{"compound": "W4SSe7", "space_group": "P3m1", "method": "GFN1-xTB (tight binding)", "unit cell volume (12 atoms) [Å³]": 223.0}
{"compound": "MnFe2Co", "space_group": "R-3m", "method": "DFT-PBE", "remark": "doubtful", "unit cell volume (hexagonal axes, Z = 3) [Å³]": 131.7}
{"compound": "CaB2GeO6", "space_group": "R-3", "method": "DFT (LDA)", "unit cell volume (hexagonal axes) [Å³]": 290.3, "number of formula units Z": 3}
{"compound": "Rb2KTlI4", "space_group": "P2/m", "method": "DFT (LDA)", "unit cell volume (8 atoms) [Å³]": 335.1}
{"compound": "BaSr3I4Br4", "space_group": "Pm", "method": "DFT-PBEsol", "unit cell volume [Å³]": 396.6, "number of atoms in the cell": 12, "volume per atom [Å³]": 33.05}
{"compound": "In2O3", "space_group": "R-3", "method": "PET-OMAD-S (machine-learned potential)", "unit cell volume (hexagonal axes) [Å³]": 406.6, "number of formula units Z": 6}
{"compound": "TaCrP4", "space_group": "Cm", "method": "DFT-r2SCAN", "unit cell volume [Å³]": 176.0, "number of atoms in the cell": 12, "volume per atom [Å³]": 14.67}
{"compound": "GeSiC2", "space_group": "Pmm2", "method": "DFT-r2SCAN", "unit cell volume [Å³]": 46.56, "number of formula units Z": 1}